ZrFe$_2$P$_2$ [I4/mmm] / r2SCAN / unit cell volume: 126.0 Å³ / number of atoms in the cell: 10
Hf$_2$ZrTiO$_8$ [Pmm2] / PBEsol / unit cell volume (12 atoms): 233.3 Å³
Ti$_4$Pt$_4$In$_2$BiSb [I-4] / PET-OMAD-S (machine-learned potential) / unit cell volume (24 atoms): 474.9 Å³
Pt$_4$Ni$_3$Pd$_3$Cu$_2$ [I4/mmm] / HSE06 (remark: doubtful) / unit cell volume (24 atoms): 333.8 Å³ / volume per atom: 13.91 Å³